First-principles data

DFT (r2SCAN) gives Tl2PdEu (#63) an E_hull of 0.0 meV per atom, an energy of cohesion of 3.11 eV per atom, a Fermi-level density of states of 0.62 per eV per atom, a bare Sommerfeld coefficient of 5.88 mJ/(mol K²), a ρ of 11.11 g/cm^3 and an E_form (SOC) of -0.528 eV per atom.
r²SCAN+U predicts that CrLi2Cl4 (#15) has a heat capacity at constant volume (50 K) of 42.7 J/(mol K), a heat capacity at constant volume (100 K) of 98.0 J/(mol K), a heat capacity at constant volume (200 K) of 145.6 J/(mol K), a heat capacity at constant volume (298 K) of 160.3 J/(mol K), a heat capacity at constant volume (600 K) of 170.8 J/(mol K) and a heat capacity at constant volume (1000 K) of 172.9 J/(mol K).
PBEsol+DMFT predicts that AlCu2Co2Ni (#44) (same cell size and shape as IrCo2Cu2Al) has a Sommerfeld coefficient of 72.30 mJ/(mol K²).
PBEsol+DMFT gives VYB4 (#191) a Sommerfeld coefficient of 3.444 mJ/(mol K²).
DFT (r2SCAN) gives Pt4Ho5 (#62) an E_hull of 6 meV per atom, a Fermi-level density of states of 0.64 per eV per atom, a bare Sommerfeld coefficient of 13.59 mJ/(mol K²) and a ρ of 13.22 g/cm^3.
PBEsol+DMFT predicts that Pt3Co (#12) has a Sommerfeld coefficient of 69.88 mJ/(mol K²).
PBEsol+DMFT predicts that Co2Ta (#227) has a Sommerfeld coefficient of 17.829 mJ/(mol K²).
DFT (r2SCAN) predicts that Au3AgSr3 (#12) has an E_hull of 18 meV per atom, an energy of cohesion of 3.34 eV per atom, a Fermi-level density of states of 0.50 per eV per atom, a bare Sommerfeld coefficient of 8.33 mJ/(mol K²), a ρ of 8.21 g/cm^3 and an E_form (SOC) of -0.696 eV per atom.